First-principles data

compound & symmetry & system & method & remark & result \\
\hline
hexagonal Sn$_5$Si & P$\bar{6}$2m & - & r2SCAN & doubtful & density of states within about 0.2 eV of the Fermi energy 0.465 states/eV per atom; orientationally averaged unscreened plasma frequency 10.12 eV; Drude plasma frequency for light polarized along c 10.07 eV \\
tetragonal Ti$_2$NiB$_2$ & P4/mbm & on the lattice of Ti2RuB2 & LDA & - & density of states within about 0.2 eV of the Fermi energy 0.899 states/eV per atom \\
orthorhombic Ta$_3$Nb$_2$W & Cmmm & - & r2SCAN & - & density of states within about 0.2 eV of the Fermi energy 1.138 states/eV per atom \\
monoclinic Zr$_3$CoBi & P2$_1$/m & - & SG4 & - & density of states within about 0.2 eV of the Fermi energy 0.834 states/eV per atom \\
hexagonal VCrGaC & P6$_3$mc & - & LDA & - & density of states within about 0.2 eV of the Fermi energy 0.723 states/eV per atom \\
Co7Al & Fm-3m & - & AM05 & - & density of states within about 0.2 eV of the Fermi energy 1.377 states/eV per atom; spin polarisation of the electronic states near the Fermi level -70.09 %; largest on-site spin moment 1.743 Bohr magnetons \\
tetragonal Ti$_2$HfVGe$_2$ & P$\bar{4}$m2 & - & PBEsol & - & density of states within about 0.2 eV of the Fermi energy 0.830 states/eV per atom; VRH shear modulus G 39.74 GPa; polycrystalline Young's modulus (Hill) 109.0 GPa; second-order elastic constant C$_{11}$ 163.3 GPa; second-order elastic constant C$_{12}$ 158.1 GPa; second-order elastic constant C$_{13}$ 85.15 GPa \\
tetragonal NiZn$_4$Cu$_2$ & I4/mmm & - & r2SCAN & - & density of states within about 0.2 eV of the Fermi energy 0.284 states/eV per atom \\
orthorhombic V$_2$PdSi$_2$ & Immm & on the lattice of Ti2PdSi2 & HSE03 & - & density of states within about 0.2 eV of the Fermi energy 0.334 states/eV per atom \\
tetragonal Ca$_2$ScAg$_4$Ge$_3$ & P$\bar{4}$m2 & on the lattice of Ca2ScPd4Ge3 & SCAN+rVV10 & - & density of states within about 0.2 eV of the Fermi energy 0.375 states/eV per atom \\
cubic Sc$_3$AlO & Pm$\bar{3}$m & +3% biaxial strain in the (111) plane, other dimensions held & PBEsol & - & density of states within about 0.2 eV of the Fermi energy 0.713 states/eV per atom; strain energy 22.37 meV atom⁻¹; average in-plane stress (tensile positive) 6.952 GPa \\
tetragonal PtNiSi & P4/nmm & - & HSE06 & - & density of states within about 0.2 eV of the Fermi energy 0.084 states/eV per atom \\